First-principles data

| Crystal | Space group | Theory | Result |
|---|---|---|---|
| Zr3S4Se2 | P31m, no. 157 | HSE06+D3 | cell volume V 217.3 Å³; number of atoms in the cell 9 |
| ScZnSi | P-6m2 | DFT-r2SCAN | unit cell volume 49.08 Å³; number of atoms in the cell 3; volume per atom 16.36 Å³ |